First-principles data

Hf3CuZn2 [P4/mmm, No. 123] by r²SCAN → log-log slope of magnetic moment versus volume 4.99, bulk modulus 126 GPa
LaMnCuGe2 [I-4m2, No. 119] by r²SCAN → log-log slope of magnetic moment versus volume 0.41, bulk modulus 90.7 GPa
Ni3Mn2Cr(PO4)6 [P1, No. 1] by r2SCAN+U → log-log slope of magnetic moment versus volume 1.22
Co6RhPt [P-6m2, No. 187] by r²SCAN → log-log slope of magnetic moment versus volume 0.50, bulk modulus 229 GPa